We ran DFT (r2SCAN) on Ca2Mg2Cu15 (space group R-3m) and found that its magnetic moment is 0.00 μB per formula unit. When Ni4V2O9 (space group P-3c1) is calculated with r2SCAN+U, the magnetic moment is 0.00 μB per formula unit. We ran r2SCAN+rVV10 on Rh2SbTe2 (space group C2/m) and found that its magnetic moment is 0.00 μB per formula unit. We ran DFT (r2SCAN) on Ba2BiIrO6 (space group R-3) and found that its magnetic moment is 0.00 μB per formula unit. When antiperovskite Mn3HgN (space group Pm-3m) is calculated with DFT (r2SCAN), the magnetic moment is 3.64 μB per formula unit. We ran DFT (r2SCAN) on tetragonal Fe2As (space group P4/nmm) (remark: other calculations of this phase find no net moment) and found that its magnetic moment is 5.16 μB per formula unit. We ran SCAN on Pt5NiZn4 (space group P4/mmm) (remark: another spin order may be lower) and found that its magnetic moment is 1.39 μB per formula unit. When monoclinic Gd2O3 (space group C2/m) is calculated with r2SCAN+rVV10 (remark: the magnetic order is undecided), the magnetic moment is 0.00 μB per formula unit. When K8Ta7MoO23N (space group P4mm) is calculated with r2SCANh, the magnetic moment is 0.00 μB per formula unit. When montroydite (HgO) (space group Pnma) is calculated with r2SCAN+D4, the magnetic moment is 0.00 μB per formula unit. We ran DFT (r2SCAN) on YTa2Fe9 (space group R-3m) and found that its magnetic moment is 18.34 μB per formula unit. When Fe2Mn2Al (space group R-3m) is calculated with r2SCAN+rVV10 (remark: another spin order may be lower), the magnetic moment is 11.72 μB per formula unit. We ran DFT (r2SCAN) on ScTiSn (space group I4/mmm) and found that its magnetic moment is 1.73 μB per formula unit. We ran DFT (r2SCAN) on YbZn2Ga2 (space group I4/mmm) and found that its magnetic moment is 0.00 μB per formula unit. When MnSnO3(OH) (space group Cc) is calculated with r2SCAN+rVV10, the magnetic moment is 0.00 μB per formula unit. When NaPd2AlO6 (space group Cmcm) is calculated with r2SCAN+rVV10, the magnetic moment is 0.00 μB per formula unit. We ran DFT (r2SCAN) on NaLaRuH6 (space group F-43m) and found that its magnetic moment is 0.00 μB per formula unit. We ran DFT (PBEsol) on NaZr2S4 (space group R-3m) and found that its magnetic moment is 0.00 μB per formula unit. We ran DFT (r2SCAN) on Tl2Ru2O7 pyrochlore and found that its magnetic moment is 0.00 μB per formula unit. We ran r2SCAN+rVV10 on HgGeTe (space group Imm2) and found that its magnetic moment is 0.00 μB per formula unit. We ran DFT (PBEsol) on K2NiF4-type potassium tetrafluorocobaltate(II) (space group I4/mmm) (remark: other calculations of this phase find no net moment) and found that its magnetic moment is 3.00 μB per formula unit. When Cr3Au7 (space group C2/m) is calculated with HISS (remark: not the ground state), the magnetic moment is 13.78 μB per formula unit. We ran DFT-LDA on CoPtNi2Ag4 (space group I4mm) (remark: another spin order may be lower) and found that its magnetic moment is 2.41 μB per formula unit. When VPtSSe3 (space group Pm) is calculated with r2SCAN+rVV10 (remark: another spin order may be lower), the magnetic moment is 0.99 μB per formula unit. We ran DFT (r2SCAN) on CoPt3Ni4 (space group C2) (remark: another spin order may be lower) and found that its magnetic moment is 6.60 μB per formula unit. When rock-salt yttrium monoselenide is calculated with r2SCAN+rVV10, the magnetic moment is 0.00 μB per formula unit. When AlSnN (space group R-3m) is calculated with r2SCAN+rVV10, the magnetic moment is 0.00 μB per formula unit. We ran r2SCAN+rVV10 on Ca9Sb2As4O2 (space group I4/m) and found that its magnetic moment is 0.00 μB per formula unit. When TlSeH (space group Cmc21) is calculated with DFT (r2SCAN), the magnetic moment is 0.00 μB per formula unit. When (SCl3)(ICl4) (space group Cm) is calculated with r2SCAN+rVV10, the magnetic moment is 0.00 μB per formula unit. When MnRuAs (space group P-62m) is calculated with DFT (PBE), the magnetic moment is 3.97 μB per formula unit. When AgAu6Zn2Al (space group P4mm) is calculated with r2SCAN+rVV10, the magnetic moment is 0.00 μB per formula unit.